Calculated properties

Calculations on Ca3Ni6IrB2 (R-3m) with r²SCAN yield a states at the Fermi level per eV per atom of its element (Ca 3d) of 0.22, a states at the Fermi level per eV per atom of its element (Ni 3d) of 0.53, a states at the Fermi level per eV per atom of its element (Ir 5d) of 0.79 and a states at the Fermi level per eV per atom of its element (B 2p) of 0.28.

With r²SCAN, we obtain for V5Pd (Cmmm) a states at the Fermi level per eV per atom of its element (V 3d) of 0.81 and a states at the Fermi level per eV per atom of its element (Pd 4d) of 0.27.

With r²SCAN, we obtain for Gd4Zn5Ge6 (Cmc2_1) a states at the Fermi level per eV per atom of its element (Gd 5d) of 0.10, a states at the Fermi level per eV per atom of its element (Gd 4f) of 0.026, a states at the Fermi level per eV per atom of its element (Zn 3d) of 0.004, a states at the Fermi level per eV per atom of its element (Ge 4s) of 0.006 and a states at the Fermi level per eV per atom of its element (Ge 4p) of 0.084.

With r²SCAN, we obtain for WPt2Zn (P4/mmm) a states at the Fermi level per eV per atom of its element (W 5d) of 0.84, a states at the Fermi level per eV per atom of its element (Pt 5d) of 0.36 and a states at the Fermi level per eV per atom of its element (Zn 3d) of 0.009.

Calculations on LaRh2Si2 (P4/nmm) with r²SCAN yield a states at the Fermi level per eV per atom of its element (La 5d) of 0.78, a states at the Fermi level per eV per atom of its element (La 4f) of 0.091, a states at the Fermi level per eV per atom of its element (Rh 4d) of 0.47 and a states at the Fermi level per eV per atom of its element (Si 3p) of 0.44.

Calculations on ZnAu2SiTe4 (I-42m) with r2SCAN+rVV10 yield a states at the Fermi level per eV per atom of its element (Au 5d) of 0.004, a states at the Fermi level per eV per atom of its element (Zn 3d) of 0.00, a states at the Fermi level per eV per atom of its element (Si 3p) of 0.00, a states at the Fermi level per eV per atom of its element (Te 5s) of 0.00 and a states at the Fermi level per eV per atom of its element (Te 5p) of 0.007.

Calculations on Mn8Ge (Fmmm) with r²SCAN yield a states at the Fermi level per eV per atom of its element (Mn 3d) of 0.48, a states at the Fermi level per eV per atom of its element (Ge 4s) of 0.029 and a states at the Fermi level per eV per atom of its element (Ge 4p) of 0.21.

With r²SCAN, we obtain for Sc6Ag5 (Immm) a states at the Fermi level per eV per atom of its element (Sc 3d) of 0.98 and a states at the Fermi level per eV per atom of its element (Ag 4d) of 0.064.

With r²SCAN, we obtain for La3ScIn4 (P4/mmm) a states at the Fermi level per eV per atom of its element (La 5d) of 0.69, a states at the Fermi level per eV per atom of its element (La 4f) of 0.093, a states at the Fermi level per eV per atom of its element (Sc 3d) of 0.76, a states at the Fermi level per eV per atom of its element (In 5s) of 0.050 and a states at the Fermi level per eV per atom of its element (In 5p) of 0.25.

With r²SCAN, we obtain for La2Pd3AgGa4 (P-4m2) a states at the Fermi level per eV per atom of its element (La 5d) of 0.99, a states at the Fermi level per eV per atom of its element (La 4f) of 0.094, a states at the Fermi level per eV per atom of its element (Pd 4d) of 0.24, a states at the Fermi level per eV per atom of its element (Ag 4d) of 0.090, a states at the Fermi level per eV per atom of its element (Ga 4s) of 0.048 and a states at the Fermi level per eV per atom of its element (Ga 4p) of 0.69.

Calculations on La3Rh2Cu4 (C2/m) with r²SCAN yield a states at the Fermi level per eV per atom of its element (La 5d) of 0.61, a states at the Fermi level per eV per atom of its element (La 4f) of 0.049, a states at the Fermi level per eV per atom of its element (Rh 4d) of 0.35 and a states at the Fermi level per eV per atom of its element (Cu 3d) of 0.095.

Calculations on Y2VPt9 (P4/mmm) with r²SCAN yield a states at the Fermi level per eV per atom of its element (Y 4d) of 0.13, a states at the Fermi level per eV per atom of its element (V 3d) of 1.38 and a states at the Fermi level per eV per atom of its element (Pt 5d) of 0.63.